[r2SCAN] SnO2, F migration by the interstitial mechanism, rutile, charge -1 (remark: this method missed its lab check): migration barrier (along [0 0 1]) = 0.09 eV
[r2SCAN] monoclinic ZrO2, Ni_i diffusion, q=0 (remark: this method missed its lab check): migration barrier (within the (1 0 0) plane) = 1.69 eV
[r2SCAN] corundum Al2O3, Au_i diffusion, q=-1 (remark: In r2SCAN a form with the displaced host atom further from the guest, or the host further rearranged, lies up to 0.1 eV below the lowest compact form): migration barrier (in all three dimensions) = 1.20 eV
[RPA+ on HSE06's orbitals] zinc blende ZnS, Mg_i diffusion, q=+2 (remark: this method missed its lab check): migration barrier (in all three dimensions) = 0.97 eV
[HSE06] GaAs, Mo_i diffusion, q=+2, unpaired electrons: 2 (remark: If the spin changes on the way, to 4 unpaired electrons, the barrier in r2SCAN could be as low as 1.17 eV; If the spin changes on the way, to 4 unpaired electrons, the barrier in HSE06 could be as low as 1.20 eV): migration barrier (in all three dimensions) = 1.53 eV
[HSE06] monoclinic HfO2, Mo_i diffusion, q=+2, unpaired electrons: 2 (remark: this method missed its lab check): migration barrier (along [1 0 1]) = 2.81 eV
[r2SCAN] cuprite Cu2O, Ga_i diffusion, q=+1: migration barrier (in all three dimensions) = 0.58 eV
[CCSD(T) embedded in RPA+] GaN, migration of the Si_Ga–v_Ga pair, q=-2 (remark: this method missed its lab check): migration barrier (within the (0 0 1) plane) = 3.45 eV
[RPA+ on r2SCAN's orbitals] TiO2, F migration by the vacancy mechanism, rutile, on O's site, paired with a vacancy of O, charge +3 (remark: The guest and the vacancy have formal charges of one sign, so they may repel, and be kept together only by the definition; this method missed its lab check): migration barrier (in all three dimensions) = 1.32 eV
[r2SCAN+U on a learned potential's paths] ilmenite-type NiTiO3, O vacancy (v_O) diffusion, ion charge: -2, path: the easiest: migration barrier = 0.95 eV
[r2SCAN] ordered zinc blende SiGe, Mn_i diffusion, q=0, unpaired electrons: 3: migration barrier (in all three dimensions) = 0.59 eV
[r2SCAN] hcp Co, N_i diffusion (remark: In r2SCAN this host's supercell distorts by itself, as its close-packed layers shift by about 0.02 Å into pairs, which gains about 0.3 eV): migration barrier (within the (0 0 1) plane) = 1.35 eV, upper bound on the migration barrier (in all three dimensions) = 1.52 eV
[HSE06] bixbyite Y2O3, Fe_i diffusion, q=0, unpaired electrons: 2: migration barrier (in all three dimensions) = 0.97 eV
[RPA+ on r2SCAN's orbitals] orthorhombic YF3, Cu_i diffusion, q=+1 (remark: this method missed its lab check): migration barrier (along [0 1 0]) = 0.72 eV
[HSE06] InP, migration of the S_P–v_P pair, q=+2 (remark: The guest and the vacancy have formal charges of one sign, so they may repel, and be kept together only by the definition; this method missed its lab check): migration barrier (in all three dimensions) = 2.39 eV
[HSE06] bulk 2H-MoS2, Si_i diffusion, q=0: migration barrier (within the (0 0 1) plane) = 0.61 eV
[HSE06 on a learned potential's paths] orthorhombic perovskite YScO3, Y vacancy (v_Y) diffusion, ion charge: 3, path: the easiest: migration barrier = 3.21 eV
[HSE06 on a learned potential's paths] orthorhombic SnS (Pnma, orthorhombic), S vacancy (v_S) diffusion, ion charge: -2, path: the easiest: migration barrier = 0.64 eV